First-principles data

compound  space group  method  conventional cell volume (56 atoms) [Å³]  volume per atom [Å³]
MgNiFe4O8  F-43m  rigid-ion Morse (force field)  577.6  10.31